{"formula": "BeAl2O4", "sg": "Pnma", "xc": "r²SCAN+rVV10", "calculated energy gap [eV]": 7.4, "lab value": "band gap 9.0 eV (approximate value)"}
{"formula": "AgZnAl4", "sg": "C2/m", "xc": "DFT (r2SCAN)", "calculated energy gap [eV]": 0.0}
{"formula": "Be2Mg3Se5", "sg": "R3m", "xc": "DD-r²SCANH", "calculated energy gap [eV]": 4.5}
{"formula": "HgGaTeI3", "sg": "#1", "xc": "r²SCAN+rVV10", "calculated energy gap [eV]": 1.4}
{"formula": "LiTl2TiBr6", "sg": "#12", "xc": "r²SCAN+U+rVV10", "calculated energy gap [eV]": 1.6}
{"formula": "(001) BaTeO4 surface", "sg": "#14", "case": "thickness t = 13.5 Å", "xc": "LAK", "calculated energy gap [eV]": 3.3}
{"formula": "CaAg2(SeO3)2", "sg": "C2/m", "xc": "hybrid DFT (HSE06)", "calculated energy gap [eV]": 3.6}
{"formula": "Cu2CdGeTeS3", "sg": "#8", "xc": "hybrid DFT (HSE06)", "calculated energy gap [eV]": 1.2}
{"formula": "BaCaFeN2", "sg": "#12", "xc": "hybrid DFT (HSE06)", "calculated energy gap [eV]": 1.7}
{"formula": "(110) AuZnGe surface", "sg": "#216", "case": "thickness t = 4.3 Å", "xc": "optPBE-vdW", "calculated energy gap [eV]": 0.0}
{"formula": "ordered Sc0.5In0.5N", "sg": "#141", "case": "at a pressure of 7.5 GPa", "xc": "BLYP", "calculated energy gap [eV]": 1.6}
{"formula": "C15H11AsOS2", "sg": "#9", "xc": "hybrid DFT (HSE06)", "calculated energy gap [eV]": 3.3}